Calculated properties

When TaFe3 [Fm-3m, #225] is calculated with DFT (PBE), the unit-cell volume is 204.8 Å³ and the number of formula units Z is 4. When Ti2MoAu [Fm-3m, #225] is calculated with DFT (PBEsol), the unit-cell volume is 251.1 Å³, the number of formula units Z is 4 and the volume per atom is 15.69 Å³. When CoPtP [P4/nmm, #129] is calculated with DFT (r2SCAN), the unit-cell volume is 75.24 Å³ and the number of atoms in the cell is 6. When alpha-tungsten trioxide [P4/nmm, #129] is calculated with DFT (PBE), the unit-cell volume (8 atoms) is 114.7 Å³. We ran DFT (r2SCAN) on Pb2CrO4(TeO3) [P21/c, #14] and found that its unit-cell volume is 720.3 Å³, its number of atoms in the cell is 44 and its volume per atom is 16.37 Å³. We ran r2SCAN+D4 on Ge2SeS [Pmc21, #26] and found that its unit-cell volume is 181.0 Å³, its number of formula units Z is 2 and its volume per atom is 22.62 Å³. We ran DFT (r2SCAN) on Zr5Co2Cu [I4/mcm, #140] and found that its unit-cell volume (32 atoms) is 585.6 Å³. We ran SevenNet-l3i5 (machine-learned potential) on ruthenium dioxide [P42/mnm, #136] and found that its unit-cell volume is 64.81 Å³ and its number of formula units Z is 2. We ran r2SCAN+D3(BJ) on 1T-titanium diselenide and found that its unit-cell volume (3 atoms) is 65.32 Å³. We ran DFT (r2SCAN) on Ti4RuB2As [I4/mcm, #140] and found that its unit-cell volume is 409.3 Å³ and its number of atoms in the cell is 32. When Ta2WRu [Fm-3m, #225] is calculated with M06-SX, the unit-cell volume (16 atoms) is 261.4 Å³ and the volume per atom is 16.34 Å³. We ran DFT (r2SCAN) on Li3Nb2VCo3Al3 [Cc] and found that its unit-cell volume (48 atoms) is 620.8 Å³ and its volume per atom is 12.93 Å³. We ran DFT (r2SCAN) on CrMn2Rh [P4/mmm, #123] and found that its unit-cell volume (Z = 1) is 55.64 Å³ and its volume per atom is 13.91 Å³. We ran DFT (r2SCAN) on La3Zr7Ir4 [C2/m, #12] and found that its unit-cell volume (Z = 2) is 655.2 Å³ and its volume per atom is 23.40 Å³. We ran CHGNet 0.3.0+D3(BJ) (machine-learned potential) on monoclinic bismuth oxide (remark: doubtful: it relaxed to a cell whose proportions differ from the given one's by over 8%) and found that its unit-cell volume (Z = 4) is 322.7 Å³ and its volume per atom is 16.14 Å³. We ran r2SCAN+rVV10 on Pb3MgSe4 [R-3m, #166] and found that its unit-cell volume (hexagonal axes) is 643.0 Å³, its number of formula units Z is 3 and its volume per atom is 26.79 Å³. When NbCrC [P3m1] is calculated with SevenNet-l3i5 (machine-learned potential), the unit-cell volume (Z = 1) is 36.86 Å³. When white tin (tin) is calculated with DFT (PBEsol), the unit-cell volume is 107.7 Å³, the number of atoms in the cell is 4 and the volume per atom is 26.92 Å³. We ran DFT (PBEsol) on ZrPb2O [Cmmm, #65] and found that its unit-cell volume (16 atoms) is 386.3 Å³. We ran PET-OMat-S (machine-learned potential) on Co6PdFe [Pmm2, #25] and found that its unit-cell volume (Z = 1) is 91.24 Å³. When ordered SnGe0.5Si1.5N4 [Pm, #6] is calculated with DFT (PBEsol), the unit-cell volume (14 atoms) is 174.9 Å³ and the volume per atom is 12.50 Å³. When Sr2P [I41/amd, #141] is calculated with GAM, the unit-cell volume (Z = 4) is 491.3 Å³. We ran DFT (r2SCAN) on CaRhCu [Ima2, #46] and found that its unit-cell volume (12 atoms) is 221.5 Å³. We ran MACE-MPA-0 (machine-learned potential) on RuRh2Pd [P4/mmm] and found that its unit-cell volume is 57.41 Å³ and its number of formula units Z is 1. We ran DFT (r2SCAN) on Li2PdSi3 [P63/mmc, #194] and found that its unit-cell volume (12 atoms) is 173.8 Å³. When Sr23Ca8CuO32 [Pmmm, #47] is calculated with r2SCAN0, the unit-cell volume is 1023 Å³ and the number of atoms in the cell is 64. We ran SevenNet-l3i5 (machine-learned potential) on SnGe3Se2Te2 [Pm] and found that its unit-cell volume is 219.8 Å³ and its number of formula units Z is 1. When L12 ThIn3 is calculated with DFT (r2SCAN), the unit-cell volume is 105.4 Å³, the number of formula units Z is 1 and the volume per atom is 26.36 Å³. When ordered Hf0.5Zr0.5O2 [I41/a, #88] is calculated with DFT (PBEsol), the unit-cell volume (24 atoms) is 262.7 Å³. When pyrite-type platinum diphosphide is calculated with rSCAN, the unit-cell volume (Z = 4) is 187.5 Å³. We ran DFT (PBEsol) on H2CdO2 [Cm] and found that its unit-cell volume (Z = 4) is 195.6 Å³. We ran GAM on BeZnGe2As4 [I-4] and found that its unit-cell volume is 362.7 Å³, its number of atoms in the cell is 16 and its volume per atom is 22.67 Å³.